* AlxTb1−xB2 (x = 0.25) (#191), random solid solution: DFT (r2SCAN) volume 11.7 Å³/atom
* MnFeSi5 (#129): DFT (r2SCAN) volume 13.1 Å³/atom